Crystal	Symmetry	Theory	Result
cotunnite (lead chloride)	-	r2SCAN	cell volume V 319.3 Å³; number of atoms in the cell 12; volume per atom 26.61 Å³
Al2GaBiO6	No. 15	r2SCAN	conventional cell volume 503.2 Å³; number of formula units Z 4
monoclinic gallium oxide	-	GFN1-xTB (tight binding)	volume of the conventional unit cell (Z = 4) 223.7 Å³
zinc-blende gallium phosphide	-	PBEsol	unit cell volume 160.6 Å³; number of formula units Z 4
Ti4CdZn	P4/mmm	PBE	volume of the conventional unit cell (6 atoms) 104.2 Å³; volume per atom 17.36 Å³
InNi4Ca	No. 216	r2SCAN	volume of the conventional unit cell 339.8 Å³; number of formula units Z 4
InBe2LiTe4	No. 82	HSE06	unit-cell volume (16 atoms) 431.4 Å³
Hf3LiS6	No. 164	rev-vdW-DF2	unit-cell volume 200.1 Å³; number of atoms in the cell 10
AgPdCa4	No. 124	r2SCAN	volume of the conventional unit cell (12 atoms) 352.3 Å³; volume per atom 29.36 Å³
BaSiO3	I-4	r2SCAN	unit cell volume 663.2 Å³; number of atoms in the cell 40
SrLiH2Cl	No. 99	r2SCAN	volume of the unit cell (5 atoms) 88.05 Å³
GaAl3N3As	P3m1	LDA	conventional cell volume (8 atoms) 103.3 Å³; volume per atom 12.91 Å³